Ag2GaBS4 [I-4, no. 82]
functional: r²SCAN
unit cell volume (16 atoms): 300.4 Å³

ZrW [R-3m, no. 166]
functional: r²SCAN
unit cell volume (hexagonal axes): 4185 Å³
number of formula units Z: 105

RbKO [F-43m, no. 216]
functional: GGA-PBEsol
unit cell volume (12 atoms): 277.6 Å³
volume per atom: 23.13 Å³

PtAgZn6 [P-6m2, no. 187]
functional: HSE
cell volume (8 atoms): 118.3 Å³
volume per atom: 14.79 Å³

Li8HfO6 [R-3, no. 148]
functional: PET-OMat-S (machine-learned potential)
cell volume (hexagonal axes): 404.0 Å³
number of formula units Z: 3

Nb13Pt3 [Amm2, no. 38]
functional: r²SCAN
cell volume: 558.1 Å³
number of formula units Z: 2

Hf2Ta3C5 [R-3m, no. 166]
functional: PET-MAD-S 1.6 (machine-learned potential)
unit cell volume (hexagonal axes): 348.4 Å³
number of formula units Z: 3

Ca3Gd4O9 [R3, no. 146]
functional: r²SCAN
volume of the conventional unit cell (hexagonal axes): 751.2 Å³
number of atoms in the cell: 48